Computed values

1. SrEuI4 (P2/m): r²SCAN+rVV10 electron effective mass 0.62 m_e
2. monoclinic Y2GeS5 (P21/c, #14): r²SCAN electron effective mass 1.10 m_e
3. Sn4GeS6 (Cc): r²SCAN+rVV10 electron effective mass 0.88 m_e
4. triclinic C26H36MnN2O14 (P-1, #2): r²SCAN+rVV10 electron effective mass 19.00 m_e
5. tetragonal NaCa2PO (P4/mmm, #123): GGA-PBEsol electron effective mass 0.24 m_e
6. Hf2FePtSb2 (I-42d), +1.2% biaxial strain in the (001) plane: r²SCAN+rVV10 (remark: doubtful) electron effective mass 2.66 m_e
7. monoclinic BaPb7Si4O16 (Pm, #6): r²SCAN electron effective mass 0.73 m_e
8. cubic sodium indium bromide NaInBr2 (Fd-3m, #227): r²SCAN+rVV10 electron effective mass 0.52 m_e
9. orthorhombic BeZn4Se3Te2 (Imm2, #44): r²SCAN electron effective mass 0.15 m_e
10. monoclinic C6H8N2O2 (P21/c, #14), under an applied pressure of 2 GPa: OFR2 electron effective mass 2.38 m_e
11. trigonal Cd3ZnSeTe3 (P3m1, #156): LDA (remark: doubtful: the gap is so narrow that the bands may be inverted) electron effective mass 0.05 m_e
12. monoclinic C10H16Cl6 (C2/c, #15): r²SCAN+rVV10 electron effective mass 2.70 m_e
13. Ba5SrTi4O14 (Amm2), at 3 GPa: LAK electron effective mass 0.70 m_e
14. monoclinic gallium sulfide Ga2S5 (C2/m, #12): rVV10 electron effective mass 0.29 m_e
15. monoclinic francium silver chloride Fr2Ag3Cl5 (C2/m, #12): r²SCAN+SOC electron effective mass 0.38 m_e
16. HfSn3SSe7 (P3m1): r²SCAN+D3(BJ) electron effective mass 0.49 m_e